DFT results

crystal, space group, theory, result
LuAu₃, Pmmn, r2SCAN meta-GGA, conventional cell volume (8 atoms) 152.2 Å³; volume per atom 19.03 Å³
Sr₃Bi₂Mn₂O₉, Fmm2, r2SCAN meta-GGA, volume of the conventional unit cell (Z = 4) 924.2 Å³; volume per atom 14.44 Å³